Mg4Bi (I4/m, No. 87) was studied in r2SCAN, where its C16 equals 1.3 GPa.
Within r²SCAN+rVV10, BaSrTeS (R3m, No. 160) is found to have a C11 of 70.2 GPa, a C12 of 22.6 GPa, a C13 of 29.5 GPa, a C33 of 65.1 GPa, a C44 of 33.7 GPa and a C14 of 10.2 GPa.
Within r2SCAN, Sc3Ru2Al (P4/mmm, No. 123) is found to have a C11 of 217 GPa, a C12 of 74.2 GPa, a C13 of 83.1 GPa, a C33 of 164 GPa, a C44 of 59.4 GPa and a C66 of 64.9 GPa.
Sc5NCl8 (C2/m, No. 12) was studied in r2SCAN, where its C46 equals 1.8 GPa.
trinickel bis(orthophosphate) (P-1, No. 2) was studied in r²SCAN+U, where its C44 equals 55.8 GPa, its C55 equals 44.7 GPa, its C66 equals 57.3 GPa, its C14 equals -18.2 GPa, its C15 equals 25.0 GPa and its C16 equals 7.6 GPa.
BaAuSe3 (P21/m) was studied in r²SCAN+rVV10 (remark: elastically unstable), where its C44 equals 9.9 GPa, its C55 equals 6.8 GPa, its C66 equals -2.3 GPa, its C15 equals -1.1 GPa, its C25 equals -6.7 GPa and its C35 equals -11.6 GPa.
Within r²SCAN+U, Mn2FeV3(PO4)6 (P1) is found to have a C45 of -4.0 GPa, a C46 of 0.6 GPa and a C56 of 3.4 GPa.
Within r2SCAN, Ce3MgAlS7 (P6_3, No. 173) is found to have a C11 of 108 GPa, a C12 of 32.2 GPa, a C13 of 43.6 GPa, a C33 of 68.6 GPa and a C44 of 37.6 GPa.
Within r2SCAN, RhIr2Cu (C2/m, No. 12) is found to have a C46 of 33.4 GPa.
Within r2SCAN, lisitsynite (KSi2BO6) is found to have a C11 of 128 GPa, a C12 of 10.8 GPa, a C13 of 25.7 GPa, a C22 of 146 GPa, a C23 of 26.5 GPa and a C33 of 157 GPa.
Ag2SiSe3 (Cmc2_1, No. 36) was studied in r²SCAN+rVV10 and r²SCAN, where its C11 equals 46.1 GPa, its C12 equals 45.8 GPa, its C13 equals 32.6 GPa, its C22 equals 83.9 GPa, its C23 equals 49.5 GPa and its C33 equals 78.9 GPa.
Within r²SCAN+rVV10, Ta2NiSe6 (C2/m, No. 12) is found to have a C44 of 16.1 GPa, a C55 of 13.3 GPa, a C66 of 9.1 GPa, a C15 of 4.1 GPa, a C25 of 2.0 GPa and a C35 of 12.1 GPa.
Within r2SCAN, Sc3IrIn3Si2 (P-62m, No. 189) is found to have a C11 of 179 GPa, a C12 of 65.9 GPa, a C13 of 69.0 GPa, a C33 of 169 GPa and a C44 of 73.8 GPa.
Ag2CoV2S6 (C2/m, No. 12) was studied in r2SCAN, where its C44 equals 38.8 GPa, its C55 equals 9.8 GPa, its C66 equals 6.0 GPa, its C15 equals 14.8 GPa, its C25 equals -3.3 GPa and its C35 equals -17.9 GPa.
MgAu8In2 (Immm) was studied in r2SCAN, where its C44 equals 27.9 GPa, its C55 equals 23.5 GPa and its C66 equals 24.9 GPa.
C14H9O10S2Yb (P-1) was studied in r²SCAN+rVV10, where its C11 equals 42.3 GPa, its C12 equals 19.6 GPa, its C13 equals 21.6 GPa, its C22 equals 86.5 GPa, its C23 equals 30.5 GPa and its C33 equals 66.8 GPa.